crystal & space group & case & functional & VBM depth below vacuum [eV] \\
\hline
PbInTiS$_{4}$ & Pnma & (100) facet & r2SCAN & 5.2 \\
SbSiSe & C2/m & (100) facet & r²SCAN+rVV10 & 4.8 \\
SrMg2O3 & Immm & (001) surface, ending in SrO over Mg, from the bulk band edges & HSE06 & 4.7 \\
Sr3Ru2O9 & P-1 & (110) surface, ending in O over Sr2O4, O and 2 O, from the bulk band edges & r2SCAN & 5.2 \\